Simulation summary

With r²SCAN and HSE06, we obtain for Lu6IrO12 [R-3] a static dielectric constant of 19. With DFT (r2SCAN), we obtain for Ca₃RuC₄ [C2/m] (remark: metallic, and in good metals electrons carry most of the heat) a bulk-to-shear modulus ratio of 2.47, a speed of sound (longitudinal) of 5.73 km/s, a speed of sound (transverse waves) of 2.94 km/s, an average sound velocity of 3.29 km/s, a θD of 390 K and a κL,min of 1.0 W/m-K. With hybrid DFT (HSE06), we obtain for Nb₄WCr₃N₄ [Amm2] (uniaxial strain ε = +0.5% along [100]) a V/N of 11 A^3/atom. Calculations on PrAl₂Si₂ (10-12) [P-3m1] with DFT (r2SCAN) yield a surface formation energy of 0.9 J/m2. With DFT (r2SCAN), we obtain for Mg2Pt3CuSi4 [P-4m2] an ε2 at 3 eV excluding the intraband (Drude) term of 6.5 and an ε2 at 5 eV excluding the intraband (Drude) term of 9.0. Calculations on BaBi₂S₄ (130) [Cmcm] (top layer BaS, then 2 S, from the bulk band edges) with hybrid DFT (HSE06) yield a CBM depth below vacuum of 3.4 eV. Calculations on NiIr₃Ga₄ [I4/mmm] with DFT (r2SCAN) yield a bulk modulus K of 212 GPa. Calculations on DyNiPtO₄ [P1] with r²SCAN+U yield a heat of formation of -2.0 eV per atom. With DFT (r2SCAN), we obtain for LuTaB4 [Immm] an EFG tensor eigenvalue Vzz for Lu of 9.28 ×10²¹ V/m², an EFG asymmetry parameter η at the Lu site of 0.04, a magnitude of e²qQ/h at the Lu site of 783 MHz, a Lu NQR frequency ν_NQR (highest line) of 168 MHz, an EFG tensor eigenvalue Vzz for Ta of 11.1 ×10²¹ V/m² and an EFG asymmetry parameter η at the Ta site of 0.26. Calculations on Zr₂NbIn [P4/mmm] with DFT (r2SCAN) yield a Bader partial charge averaged over Zr sites of 0.86 e, a Bader partial charge averaged over Nb sites of -0.70 e and a Bader partial charge averaged over In sites of -1.02 e. With r²SCAN+rVV10, we obtain for Mg₂InBi₂ [P4/mbm] a 400–700 nm absorption cross section per volume of a sphere in water in the small-particle limit of 8.6 μm²/μm³ and a 700–1350 nm absorption cross section per volume of a sphere in water in the small-particle limit of 3.3 μm²/μm³. With DFT (r2SCAN), we obtain for GaPOS₃ [P1] (remark: signs depend on the cell's orientation) a piezoelectric matrix element e21 (stress-charge form) of -0.07 C/m², a piezoelectric matrix element e22 (stress-charge form) of 0.03 C/m², a piezoelectric matrix element e23 (stress-charge form) of 0.03 C/m², a piezoelectric matrix element e24 (stress-charge form) of -0.05 C/m², a piezoelectric matrix element e25 (stress-charge form) of 0.04 C/m² and a piezoelectric matrix element e26 (stress-charge form) of 0.03 C/m². Calculations on BaPdPO₆ [P312] with TM yield a V/N of 14 A^3/atom. With r²SCAN+U+rVV10, we obtain for Fr₂MoOCl₅ [I4mm] a distance to the convex hull of 0.0 meV/atom, a density of 4.52 g/cc and an E_form (SOC) of -1.792 eV per atom. Calculations on MnFeB [P63mc] with DFT (PBEsol) yield a bulk modulus K of 310 GPa. Calculations on BaBi(CO₃)₂ [C2/c] with DFT (r2SCAN) yield an ε2 at 3 eV excluding the intraband (Drude) term of 0.24 and an ε2 at 5 eV excluding the intraband (Drude) term of 1.0.